First-principles data

1. Na$_2$BaPuBr$_8$ [P2/m]: HSE06 hybrid DFT computed minimum direct band gap 1.17 eV
2. Na$_4$P$_2$Se$_6$ [Cmce]: HSE06 hybrid DFT computed minimum direct band gap 3.00 eV, computed band gap in the presence of spin-orbit coupling 2.88 eV